{"formula": "BaBiSb", "sg": "P21/m", "xc": "r2SCAN+rVV10", "net moment [μB/formula unit]": 0.00}
{"formula": "LiAl5Sb4Te2", "sg": "#5", "xc": "r²SCAN", "net moment [μB/formula unit]": 0.00}
{"formula": "manganese bismuthide (MnBi)", "sg": "#194", "xc": "LDA", "net moment [μB/formula unit]": 3.23}
{"formula": "PdHg", "sg": "#141", "xc": "r²SCAN", "net moment [μB/formula unit]": 0.00}
{"formula": "MgInGaS4", "sg": "#91", "xc": "r²SCAN", "net moment [μB/formula unit]": 0.00}
{"formula": "ScTiMn4", "sg": "#216", "xc": "MS1", "remark": "doubtful; another spin order may be lower", "net moment [μB/formula unit]": 3.44}
{"formula": "LaIrI", "sg": "#129", "xc": "r2SCAN+rVV10", "net moment [μB/formula unit]": 0.00}
{"formula": "BaLaNiPO6", "sg": "#8", "xc": "HSE06", "remark": "another spin order may be lower", "net moment [μB/formula unit]": 2.0}
{"formula": "Sr2RhTaO6", "sg": "#14", "xc": "GGA-PBE", "net moment [μB/formula unit]": 0.00}
{"formula": "PClF2", "sg": "#11", "xc": "r2SCAN+rVV10", "net moment [μB/formula unit]": 0.00}
{"formula": "Ni3Pt13", "sg": "#38", "xc": "r²SCAN", "net moment [μB/formula unit]": 6.86}
{"formula": "Cr23C6-type Fe23B6", "xc": "r²SCAN", "net moment [μB/formula unit]": 57.40}
{"formula": "CoPd3", "sg": "#129", "xc": "GGA-PBEsol", "remark": "another spin order may be lower", "net moment [μB/formula unit]": 2.42}
{"formula": "YIn2Te4", "sg": "#166", "xc": "r2SCAN+rVV10", "net moment [μB/formula unit]": 0.00}
{"formula": "Fe13Ga3", "sg": "Amm2", "xc": "LDA", "net moment [μB/formula unit]": 28.54}
{"formula": "Mg2MnWO6", "sg": "#2", "xc": "r²SCAN", "net moment [μB/formula unit]": 0.00}
{"formula": "UPdGa", "sg": "#189", "xc": "GGA-PBEsol", "remark": "other calculations of this phase find no net moment", "net moment [μB/formula unit]": 2.09}
{"formula": "CoAl", "sg": "C2/m", "xc": "GGA-PBE", "net moment [μB/formula unit]": 0.30}
{"formula": "KNaNpCl6", "sg": "Cm", "xc": "GGA-PBEsol", "remark": "another spin order may be lower", "net moment [μB/formula unit]": 3.00}
{"formula": "CaBi3", "sg": "#221", "xc": "r²SCAN", "net moment [μB/formula unit]": 0.00}
{"formula": "InAlSe2", "sg": "#15", "xc": "r2SCAN+rVV10", "net moment [μB/formula unit]": 0.00}
{"formula": "Ba4MgZnTe2O12", "sg": "#166", "xc": "r2SCAN+rVV10", "net moment [μB/formula unit]": 0.00}
{"formula": "AlMo4S8", "sg": "F-43m", "xc": "r²SCAN", "remark": "the magnetic order is undecided", "net moment [μB/formula unit]": 1.00}
{"formula": "Pt2Si", "sg": "I4/mmm", "xc": "r²SCAN", "net moment [μB/formula unit]": 0.00}